Calculated properties

According to DFT-r2SCAN, trigonal AlCNSi [P3m1] (remark: without LO-TO splitting) has a highest Γ-point phonon frequency of 801 cm⁻¹.
At the DFT-r2SCAN level, CaAg2F8 [I422] (at 300 K) shows a median heat-carrier MFP of 13 nm, a v_median of heat-carrying phonons of 1.9 km s⁻¹ and a median τph (heat carriers) of 6.3 ps.
According to DFT-r2SCAN, the 151Eu Mössbauer spectrum of NaEuMo2O8 [I-4] has an isomer shift at Eu nuclei (EuF3 standard) of 1.1 mm/s.
According to r2SCAN+rVV10 with HSE06 band edges, BeAl2O4 (010) on cubic GaN (110) has a VBO (BeAl2O4 − GaN) of -2.76 eV and a CBO (BeAl2O4 − GaN) of 2.64 eV.
According to DFT-r2SCAN, orthorhombic Cu2Ga9Sc3 [Immm] has an average volume of scandium atoms by Bader partitioning of 12.2 Å³, an average volume of copper atoms by Bader partitioning of 14.8 Å³ and an average volume of gallium atoms by Bader partitioning of 18.2 Å³.
At the HSE06+D3(BJ) level, monoclinic ordered TiS1.5Se0.5 [C2/m] shows a volume per atom of 18.5 Å³ per atom.
According to r2SCAN+U+rVV10 shifted to the HSE06 gap, tetragonal F5MoOTl2 [I4mm] has a no(589 nm) of 1.85 and a refractive index nc at 589 nm of 2.00.
According to r2SCAN+rVV10, rhombohedral Br6RbScTl2 [R-3] has a nearest-neighbour Sc–Br distance of 2.65 Å, a nearest-neighbour Rb–Br distance of 3.31 Å and a nearest-neighbour Tl–Br distance of 3.33 Å.
According to DFT-HSE06, cubic CoIn4Ni3 [Im-3m] has a heat of formation of -0.18 eV per atom.
According to r2SCAN+rVV10, monoclinic AsNiSc2 [P21/m] (remark: the magnetic order is undecided) has a magnetization M of 0.00 μ_B/atom.
At the DFT-r2SCAN level, monoclinic AgPuS2 [P21/m] shows a spacing between the uppermost valence band and the next one of like spin of 0.04 eV.
According to DFT-r2SCAN, the neutral O vacancy in monoclinic InO5SrV [C2/c] has a change in total supercell magnetisation on introducing a vacancy of 0.00 Bohr magnetons.
According to r2SCAN with HSE06 band edges, a Zr-for-La substitution in orthorhombic LaMg2N4Nb [Pmn21] (at the chemical potential limit most favorable to the defect) (remark: further charges may be stable) has a ΔHf (EF = E_VBM + Eg/2) of 0.60 eV.
According to r2SCAN with HSE06 band edges, interstitial H in ZnRhF5 [C2/c] (in the growth that favours it most) has a ΔHf (EF = E_VBM + Eg/2) of 0.65 eV.
At the PET-MAD-S 1.6 (machine-learned potential) level, rhombohedral LaO3Y [R-3] shows a volume per atom of 16.0 Å³ per atom.
According to r2SCAN+rVV10, cubic Au3NbTe4 [P-43m] has an energy above the ground-state hull of 1 meV per atom, an atomization energy per atom of 3.77 eV per atom, a crystallographic density Dx of 8.29 g/cm^3 and a ΔHf (incl. SOC) of -0.243 eV per atom.